Computed values

Crystal, Space group, System, Method, Result, measured
Ba₄O₁₂Ru₃Y, #8, -, r2SCAN meta-GGA, energy above the ground-state hull 5 meV per atom; cohesive energy per atom 5.66 eV/atom; mass per unit volume 6.47 g/cc, -
wurtzite GaN, P63mc, "Mn on Ga's site, in the growth that favours it most", r²SCAN with HSE06 band edges, charge-state -1 formation energy (E_F at the VB maximum) 3.31 eV, -
Cr on Cd2SeTe(001), -, -, r2SCAN meta-GGA, interfacial energy per unit area (γ_int) 1.61 J/m2, -
AgF2, Immm, -, HSE06 hybrid DFT, magnitude of the largest Ag magnetic moment within atomic spheres 0.62 μB, "AgF2 (orthorhombic, Pbca): ordered moment = 0.66 μB (for Ag, 4.2 K)"
Ag₂S₃Sb, #44, -, r²SCAN+rVV10, interband ε_2 at 3 eV 4.5; interband ε_2 at 5 eV 6.3, -
Lu2ZnSi2, Immm, -, DFT (PBEsol), formation enthalpy -0.7 eV/atom, -
LaPd2Sn2, P4/nmm, -, r2SCAN meta-GGA, ρλ product along the least favorable axis 23.7 ×10⁻¹⁶ Ω m², -
Ba3ThSe7, Imm2, -, r²SCAN-L, calculated direct gap E_g^dir 1.09 eV, -
Br₃C₂I₃Rb₈, #166, (0001) facet, r2SCAN meta-GGA, valence band maximum below the vacuum level 4.0 eV, -
Ga₂PtZr, #63, -, r2SCAN meta-GGA, magnetic moment per atom 0.0 Bohr magnetons per atom, -
Ni4Ga3Al, R3, -, r2SCAN meta-GGA, EFG V_zz (Ga) -6.13 ×10²¹ V/m²; electric field gradient asymmetry η at the gallium nucleus 0.15; abs(C_Q) for Ga 25.3 MHz; max. NQR freq. (Ga) 12.7 MHz; EFG V_zz (Al) -2.14 ×10²¹ V/m²; electric field gradient asymmetry η at the aluminum nucleus 0.00, -
V5Cr4Al, P4/mmm, -, r²SCAN + SOC, magnetic anisotropy constant K -0.28 MJ/m³; magnetic anisotropy ΔE -0.025 meV per magnetic atom, -
KF, Fm-3m, +0.8% biaxial strain in the (111) plane, SCAN, strain-induced change in total energy 0.234 meV per atom; ⟨σ_∥⟩ (tension positive) 0.407 GPa, -
LaS(100)/Sb₂S₃(100) interface, -, -, r²SCAN+rVV10, d_min (film–substrate) 2.71 Å; interface dipole potential step ΔV -2.49 eV, -
Hg₂In₄Rb, #65, -, "Meep, on r²SCAN+rVV10", dense-line contrast of the mask 96.9 %; reticle-induced offset in best focus between two pitches 22.7 nm, -
PtSe₅Ta, #63, -, HSE06 hybrid DFT, bandgap calculated with spin–orbit coupling (SOC) 0.00 eV, -